Calculated properties

## Si<sub>0.72</sub>Ca<sub>0.17</sub>Y<sub>0.11</sub>O<sub>x</sub> glass
r2SCAN with HSE06's shift results
remark: a learned potential made the glass
calculated optical band gap E<sub>g</sub> from the Tauc plot: 6.75 eV
index of refraction (n) for 633 nm light: 1.583

## Mg6VO8 (space group Fm-3m), (311) surface
r²SCAN results
remark: may be polar
E<sub>surf</sub>: 1.78 J/m2

## potassium cerium uranium sulfide (K<sub>4</sub>CeU<sub>3</sub>S<sub>8</sub>) (space group R-3m)
r2SCAN+rVV10 results
magnetization: 0.27 T
spin polarization at the Fermi level: 100 %

## diamond cubic Si (space group Fd-3m), As on Si's site next to interstitial Si
HSE06 results
transition level ε(3+/+) measured from the VBM: 0.15 eV
transition level ε(3+/+) measured down from the CBM: 0.99 eV

## boron nitride, interstitial Si diffusion, zinc-blende, charge state 0
HSE06 results
remark: At the highest saddle the closed shell isn't the lowest electronic state; r2SCAN's value in the smaller cell, where this and the later corrections are taken, differs from the larger cell's by 0.22 eV; this method missed its lab check
ΔE<sub>m</sub> for three-dimensional migration: 5.95 eV

## 2D heterostructure ZrSe<sub>2</sub>/In2Se3-oct
r2SCAN+rVV10 results
interlayer binding energy per unit area: 13.30 meV Å⁻²
interlayer spacing: 3.393 Å
interfacial dipole shift: -0.014 eV

## PdSrAsO<sub>6</sub> (space group P312)
r²SCAN results
site-resolved magnetic moment (Pd): 0.22 Bohr magnetons
site-resolved magnetic moment (O): 0.11 Bohr magnetons

## SnCdCu<sub>2</sub>SeS<sub>3</sub> (space group Cm), interstitial P (P<sub>i</sub>)
a hydrogen-like model (on r2SCAN's band mass) results
remark: a hydrogen-like estimate
acceptor level above the VBM: 0.06 eV
deepest defect level measured from the nearest band edge: 0.06 eV

## lithium erbium sulfide (LiEr<sub>6</sub>S<sub>8</sub>) (space group Fm-3m)
r²SCAN results
minimum over directions of the r2SCAN phonon-limited resistivity ρ at 300 K: 21.92 μΩ·cm

## Ti2SiN (space group P63/mmc)
Meep, on r2SCAN results
365 nm extinction ratio as a wire-grid polarizer: 28.3 dB
wire-grid transmittance T at λ = 365 nm: 66 %

## titanium platinum silicide (TiPtSi) (space group F-43m), pressurized to 8 GPa
DD-r2SCANH results
calculated minimum direct band gap: 2.476 eV

## strontium palladium gold silicide (Sr<sub>2</sub>Pd<sub>3</sub>AuSi<sub>4</sub>) (space group P-4m2)
r²SCAN results
reflectance at 450 nm: 38 %
reflectance at 550 nm: 51 %
reflectance at 633 nm: 62 %
reflectance at 650 nm: 61 %

## NbVBr6 (space group Fm-3m)
r²SCAN results
magnetic moment: 0.25 μB/atom

## intermetallic MnAlSn (space group Pnma), +0.8% (001) biaxial strain
HSE06 results
lowest optical-branch frequency at the BZ center (negative for an imaginary mode): 96.00 cm-1

## barium niobium molybdenum oxide (Ba<sub>3</sub>Nb<sub>2</sub>MoO<sub>9</sub>) (space group P-3m1)
HSE06 results
calculated bandgap E<sub>g</sub> for a single spin orientation: 1.77 eV

## bulk Janus 3R-molybdenum sulfide selenide
r2SCAN+rVV10 results
formation energy: -0.87 eV/atom